HSE06 with spin–orbit coupling run on In0.3125Ga0.6875As/InP on InP(001) finished: electron barrier from the first layer into the second = 0.280 eV, hole barrier from the first layer into the second = 0.515 eV, theoretical first layer's gap = 0.589 eV, theoretical second layer's gap = 1.384 eV
r²SCAN with HSE06 band edges run on orthorhombic Sc(TeO₃)F (Pnna), vacancy on the fluorine sublattice (remark: further charges may be stable) finished: transition level above valence band (+1/-1) = 3.24 eV, transition level below conduction band (+1/-1) = 1.35 eV
DFT-HSE06 run on HfW2C2 (R-3m) (remark: doubtful: it includes the strain energy of another functional's geometry) finished: formation energy = -0.40 eV/atom
BLYP run on trigonal CaMg₂Sb₂ (P3̄m1), +1.5% uniaxial strain along [11-20] finished: energy relative to the unstrained cell = 1.369 meV/atom, uniaxial stress, positive in tension = 0.968 GPa
HSE06 with spin–orbit coupling run on Na2AuSb (Cmcm) finished: undoped conductivity over relaxation time (a, 300 K) = 3.1e-05 ×10¹⁸ per Ω m s, undoped conductivity over relaxation time (a, 600 K) = 0.015 ×10¹⁸ per Ω m s, undoped conductivity over relaxation time (a, 900 K) = 0.15 ×10¹⁸ per Ω m s, undoped conductivity over relaxation time (b, 300 K) = 1.4e-05 ×10¹⁸ per Ω m s, undoped conductivity over relaxation time (b, 600 K) = 0.010 ×10¹⁸ per Ω m s, undoped conductivity over relaxation time (b, 900 K) = 0.15 ×10¹⁸ per Ω m s
DFT-r2SCAN run on tetragonal ScZrN₂ (P4/nmm) finished: density = 5.82 g/cm³, energy above competing phases = 13 meV/atom, cohesive energy = 6.92 eV/atom, states at Fermi level = 0.22 per eV per atom
DFT-r2SCAN run on orthorhombic Y₂Ir₅Ga₄ (Fmmm) finished: electrons per atom (filled shells, Ga 4p) = 2.2, band centre from the Fermi level (filled shells, Ga 4p) = -3.64 eV
revTPSS run on monoclinic InGaAl₂P₂Sb₂ (P2) finished: theoretical band gap = 0.40 eV
r²SCAN+rVV10 run on triclinic C₁₇H₁₁NO (P1̄) finished: quadrupole coupling size (N) = 3.87 MHz, highest NQR line (N) = 3.12 MHz
DFT-r2SCAN run on tetragonal Ca₂RhAg (P4/mmm) finished: states at the Fermi level = 0.26 per eV per atom
r²SCAN+rVV10 run on BiInS3 (P21/m), (101) surface, ending in S over S and In, from the bulk band edges finished: surface electron affinity = 4.72 eV
SCAN+rVV10 run on rhombohedral Sb₂Ga₂Al₃As₇ (R3m) (remark: doubtful: it includes the strain energy of another functional's geometry) finished: formation energy = -0.17 eV/atom
DFT-r2SCAN run on tetragonal Ta₄NbW₅ (P4/mmm) finished: mean Bader charge (Ta) = 0.70 e, mean Bader charge (Nb) = 0.69 e, mean Bader charge (W) = -0.69 e
DFT-r2SCAN run on triclinic La₃Y₁₃O₂₄ (P1) finished: electrons per atom (filled shells, La 5d) = 1.2, band centre from the valence band top (filled shells, La 5d) = -1.86 eV, electrons per atom (filled shells, La 4f) = 0.2, band centre from the valence band top (filled shells, La 4f) = -0.94 eV, electrons per atom (filled shells, Y 4d) = 1.2, band centre from the valence band top (filled shells, Y 4d) = -1.85 eV
r²SCAN with spin–orbit coupling run on monoclinic C₁₄H₁₀O₆S (P2₁/m) finished: valence spin splitting = 0.00 meV, valence spin splitting coefficient α = 0.00 eV Å, conduction spin splitting = 0.00 meV, conduction spin splitting coefficient α = 0.00 eV Å
r²SCAN shifted to the HSE06 gap run on monoclinic TlAl₃S₅ (C2/m) finished: refractive index at long wavelengths = 2.55, electronic permittivity = 6.49, refractive index at 589 nm = 2.69, birefringence at long wavelengths = 0.030, birefringence at 589 nm = 0.047, Abbe number = 14